DFT results

## half-Heusler MgCuSb (space group F-43m)
PET-OMAD-S (machine-learned potential) results
mean linear thermal expansion coefficient at 300 K: 17.54 10⁻⁶/K
mean Grüneisen parameter at 300 K: 1.782
heat capacity at constant pressure at 300 K: 72.96 J/(mol K)
entropy at 298.15 K: 103.44 J/(mol K)

## CoTi5N6 (cobalt titanium nitride) (space group C2/m, no. 12)
DFT-r2SCAN results
energy above hull: 46 meV/atom
cohesive energy: 6.35 eV/atom
states at Fermi level: 0.35 per eV per atom
unenhanced Sommerfeld coefficient: 10.0 mJ/(mol K²)
density: 5.61 g/cm³

## Mg-In-Ga compound Mg4InGa (space group P4/mmm, no. 123)
DFT-r2SCAN results
energy above hull: 61 meV/atom
cohesive energy: 2.10 eV/atom
states at Fermi level: 0.42 per eV per atom
unenhanced Sommerfeld coefficient: 5.88 mJ/(mol K²)
density: 3.23 g/cm³

## Hf2RhIr (space group Pmmn)
DFT-r2SCAN results
energy above hull: 75 meV/atom
cohesive energy: 7.27 eV/atom
states at Fermi level: 0.66 per eV per atom
unenhanced Sommerfeld coefficient: 6.24 mJ/(mol K²)
density: 15.62 g/cm³
formation energy with spin-orbit coupling: -0.959 eV/atom

## iron tetranitride (FeN4) (space group P-1, no. 2), -2% isotropic strain within the (001) plane
PBEsol+DMFT results
electronic heat capacity coefficient γ: 5.010 mJ/(mol K²)

## Sr-Ga compound Sr5Ga2 (space group Ibam, no. 72)
DFT-r2SCAN results
energy above hull: 40 meV/atom
cohesive energy: 2.35 eV/atom
states at Fermi level: 0.16 per eV per atom
unenhanced Sommerfeld coefficient: 2.59 mJ/(mol K²)
density: 3.69 g/cm³

## Y-Mg-Zn compound Y4MgZn (space group P4/mmm, no. 123)
DFT-r2SCAN results
energy above hull: 29 meV/atom
cohesive energy: 3.42 eV/atom
states at Fermi level: 0.86 per eV per atom
unenhanced Sommerfeld coefficient: 12.18 mJ/(mol K²)
density: 4.39 g/cm³

## AgCuAl2Te4 (silver copper aluminum telluride) (space group I-42m, no. 121)
DFT-r2SCAN results
lowest optical phonon at the zone centre (negative if imaginary): 49.47 cm⁻¹
mean linear thermal expansion coefficient at 300 K: 7.941 10⁻⁶/K
mean Grüneisen parameter at 300 K: 0.924
heat capacity at constant pressure at 300 K: 189.84 J/(mol K)
entropy at 298.15 K: 315.52 J/(mol K)

## Y3Bi2Te (space group Immm)
r2SCAN+rVV10 results
energy above hull: 0.0 meV/atom
cohesive energy: 4.74 eV/atom
states at Fermi level: 0.32 per eV per atom
unenhanced Sommerfeld coefficient: 4.50 mJ/(mol K²)
density: 7.39 g/cm³
formation energy with spin-orbit coupling: -1.286 eV/atom

## ScNi4Sn6 (space group I-42m)
DFT-r2SCAN results
energy above hull: 102 meV/atom
cohesive energy: 4.03 eV/atom
states at Fermi level: 0.50 per eV per atom
unenhanced Sommerfeld coefficient: 12.9 mJ/(mol K²)
density: 7.88 g/cm³
formation energy with spin-orbit coupling: -0.190 eV/atom

## Ti2Nb3B6 (titanium niobium boride) (space group Cmmm, no. 65)
DFT-r2SCAN results
energy above hull: 19 meV/atom
cohesive energy: 6.90 eV/atom
states at Fermi level: 0.20 per eV per atom
unenhanced Sommerfeld coefficient: 5.1 mJ/(mol K²)
density: 6.34 g/cm³

## Sc-Pt-Zn compound ScPtZn (space group Cmcm, no. 63)
r2SCAN, harmonic results
ratio of the lowest phonon gap's upper edge to its lower (1 if there is no gap) by r2SCAN: 1.14
zero-point energy by r2SCAN: 27.8 meV per atom
vibrational entropy at 298 K by r2SCAN: 108.3 J/(mol K)

## hafnium sulfate (Hf(SO4)2) (space group Pnma, no. 62)
DFT-r2SCAN results
isochoric heat capacity (50 K): 30 J/(mol K)
isochoric heat capacity (100 K): 74 J/(mol K)
isochoric heat capacity (200 K): 134 J/(mol K)
isochoric heat capacity (298 K): 172 J/(mol K)
isochoric heat capacity (600 K): 231 J/(mol K)
isochoric heat capacity (1000 K): 256 J/(mol K)

## Tc5Si3 (technetium silicide) (space group I4/mcm, no. 140)
DFT-r2SCAN results
isochoric heat capacity (50 K): 36.8 J/(mol K)
isochoric heat capacity (100 K): 97.6 J/(mol K)
isochoric heat capacity (200 K): 156.0 J/(mol K)
isochoric heat capacity (298 K): 176.8 J/(mol K)
isochoric heat capacity (600 K): 193.6 J/(mol K)
isochoric heat capacity (1000 K): 197.6 J/(mol K)

## Sr2MnO3F (space group P4/nmm, no. 129)
r2SCAN+U results
vibrational entropy (50 K): 11.2 J/(mol K)
vibrational entropy (100 K): 46.9 J/(mol K)
vibrational entropy (200 K): 116.9 J/(mol K)
vibrational entropy (298 K): 172.2 J/(mol K)
vibrational entropy (600 K): 283.5 J/(mol K)
vibrational entropy (1000 K): 369.6 J/(mol K)

## Co-Ni-Cu compound Co6Ni3Cu (space group Amm2, no. 38)
PBEsol+DMFT results
electronic heat capacity coefficient γ: 211.0 mJ/(mol K²)

## LaPtZnGe2 (lanthanum platinum zinc germanide) (space group P4/nmm, no. 129)
DFT-r2SCAN results
energy above hull: 0.0 meV/atom
cohesive energy: 4.62 eV/atom
states at Fermi level: 0.29 per eV per atom
unenhanced Sommerfeld coefficient: 3.40 mJ/(mol K²)
density: 9.16 g/cm³
formation energy with spin-orbit coupling: -0.840 eV/atom

## YScGa6 (space group P-6m2)
DFT-r2SCAN results
energy above hull: 44 meV/atom
cohesive energy: 3.65 eV/atom
states at Fermi level: 0.28 per eV per atom
unenhanced Sommerfeld coefficient: 5.28 mJ/(mol K²)
density: 6.29 g/cm³

## Ru-Co compound Ru2Co3 (space group C2/m, no. 12)
PBEsol+DMFT results
electronic heat capacity coefficient γ: 48.525 mJ/(mol K²)

## barium zinc pyrovanadate (BaZnV2O7) (space group P21/c, no. 14)
DFT-r2SCAN results
isochoric heat capacity (50 K): 50 J/(mol K)
isochoric heat capacity (100 K): 106 J/(mol K)
isochoric heat capacity (200 K): 170 J/(mol K)
isochoric heat capacity (298 K): 206 J/(mol K)
isochoric heat capacity (600 K): 250 J/(mol K)
isochoric heat capacity (1000 K): 265 J/(mol K)

## Ba2ZnIrO6 (barium zinc iridium oxide) (space group Fm-3m, no. 225)
DFT-r2SCAN results
vibrational entropy (50 K): 19 J/(mol K)
vibrational entropy (100 K): 71 J/(mol K)
vibrational entropy (200 K): 169 J/(mol K)
vibrational entropy (298 K): 245 J/(mol K)
vibrational entropy (600 K): 402 J/(mol K)
vibrational entropy (1000 K): 525 J/(mol K)

## Ir-Co-Al compound IrCoAl2 (space group P4/mmm, no. 123)
PBEsol+DMFT results
electronic heat capacity coefficient γ: 6.580 mJ/(mol K²)

## CuInCr4S8 (copper indium chromium sulfide) (space group R3m, no. 160)
DFT-r2SCAN results
energy above hull: 111 meV/atom
cohesive energy: 4.00 eV/atom
states at Fermi level: 0.31 per eV per atom
unenhanced Sommerfeld coefficient: 10.4 mJ/(mol K²)
density: 4.12 g/cm³

## Zr-Ti-Co-Cu compound Zr2TiCo3Cu6 (space group Fmmm, no. 69)
PBEsol+DMFT results
electronic heat capacity coefficient γ: 10.57 mJ/(mol K²)

## CuNb(PO4)2 (space group P21/m, no. 11)
DFT-r2SCAN results
isochoric heat capacity (50 K): 34 J/(mol K)
isochoric heat capacity (100 K): 83 J/(mol K)
isochoric heat capacity (200 K): 154 J/(mol K)
isochoric heat capacity (298 K): 198 J/(mol K)
isochoric heat capacity (600 K): 260 J/(mol K)
isochoric heat capacity (1000 K): 283 J/(mol K)

## Ti3Sb (titanium antimonide) (space group Pm-3m, no. 221)
DFT-r2SCAN results
energy above hull: 43 meV/atom
cohesive energy: 4.55 eV/atom
states at Fermi level: 1.06 per eV per atom
unenhanced Sommerfeld coefficient: 9.96 mJ/(mol K²)
density: 6.15 g/cm³
formation energy with spin-orbit coupling: -0.399 eV/atom

## Fe-Ir-Ga compound FeIr2Ga4 (space group C2/m, no. 12)
PBEsol+DMFT results
electronic heat capacity coefficient γ: 37.646 mJ/(mol K²)

## Sc15VRu8OsPt7 (space group Cm, no. 8), element: V
r2SCAN, harmonic results
ratio of the lowest phonon gap's upper edge to its lower (1 if there is no gap) by r2SCAN: 1
zero-point energy by r2SCAN: 33.5 meV per atom
vibrational entropy at 298 K by r2SCAN: 1008 J/(mol K)
mean frequency of V's vibrations by r2SCAN: 192 cm⁻¹
mean force constant of V by r2SCAN: 117 N/m
root-mean-square displacement of V along one axis at 0 K by r2SCAN: 0.0433 Å

## Ga8Si7CO28 (space group P1, no. 1)
a learned potential, harmonic, at constant volume, without any electrons' part, on a structure that the potential relaxed and DFT didn't results
harmonic heat capacity at 298 K by a learned potential: 695 J/(mol K)

## barium tritelluride (BaTe3) (space group Pmma, no. 51)
r2SCAN+rVV10 results
energy above hull: 69 meV/atom
cohesive energy: 3.45 eV/atom
states at Fermi level: 0.13 per eV per atom
unenhanced Sommerfeld coefficient: 1.24 mJ/(mol K²)
density: 5.89 g/cm³
formation energy with spin-orbit coupling: -1.013 eV/atom

## Ba-Pt-In compound Ba3Pt8In (space group R3m, no. 160)
DFT-r2SCAN results
energy above hull: 34 meV/atom
cohesive energy: 5.24 eV/atom
states at Fermi level: 0.28 per eV per atom
unenhanced Sommerfeld coefficient: 7.8 mJ/(mol K²)
density: 14.11 g/cm³
formation energy with spin-orbit coupling: -0.699 eV/atom

## Ca-La-Pt compound CaLa2Pt (space group R3m, no. 160)
DFT-r2SCAN results
energy above hull: 86 meV/atom
cohesive energy: 4.52 eV/atom
states at Fermi level: 0.69 per eV per atom
unenhanced Sommerfeld coefficient: 6.56 mJ/(mol K²)
density: 5.61 g/cm³
formation energy with spin-orbit coupling: -0.596 eV/atom